{"compound": "Cu1 Ga1 Hg2 Se4", "space_group": "I-4", "system": "+1.5% shear, axes [110] and [001]", "method": "GAM", "total energy per atom referenced to zero strain [meV/atom]": 0.485, "τ [GPa]": 0.371}
{"compound": "As3 Nb3 P1 Sb2 Ta3", "space_group": "C2", "system": "under biaxial strain of -2.25% in the (001) plane, other dimensions fixed", "method": "BEEF-vdW", "total energy per atom referenced to zero strain [meV/atom]": 24.70, "average in-plane normal stress (+ tensile, − compressive) [GPa]": -9.747}
{"compound": "β-tellurium trioxide", "system": "uniaxially strained by +3% along [0001], zero transverse strain", "method": "DFT-r2SCAN", "total energy per atom referenced to zero strain [meV/atom]": 9.443, "uniaxial tensile stress (negative in compression) [GPa]": 8.625}
{"compound": "MgAg2SiTe4", "space_group": "I-42m", "system": "-2% biaxial strain in the (100) plane", "method": "DFT-r2SCAN", "total energy per atom referenced to zero strain [meV/atom]": 3.396, "average in-plane normal stress (+ tensile, − compressive) [GPa]": -0.875}
{"compound": "VCo3", "space_group": "P63/mmc", "system": "-3% biaxial strain in the (10-10) plane, other dimensions held", "method": "MACE-MPA-0 (machine-learned potential)", "total energy per atom referenced to zero strain [meV/atom]": 36.33, "average in-plane normal stress (+ tensile, − compressive) [GPa]": -19.53}
{"compound": "C2 N5 Ti6 Zr1", "space_group": "Cm", "system": "uniaxially strained by -2% along [010]", "method": "GFN1-xTB (tight binding)", "total energy per atom referenced to zero strain [meV/atom]": 3.821, "uniaxial tensile stress (negative in compression) [GPa]": -7.230}
{"compound": "F5 In1 Sn1", "space_group": "Immm", "system": "biaxially strained by -1.5% in the (001) plane", "method": "DFT-r2SCAN", "total energy per atom referenced to zero strain [meV/atom]": 3.151, "average in-plane normal stress (+ tensile, − compressive) [GPa]": -1.717}
{"compound": "CoPt4", "space_group": "I4/mmm", "system": "-1.6% biaxial strain in the (001) plane", "method": "MACE-MPA-0 (machine-learned potential)", "total energy per atom referenced to zero strain [meV/atom]": 7.457, "average in-plane normal stress (+ tensile, − compressive) [GPa]": -5.252}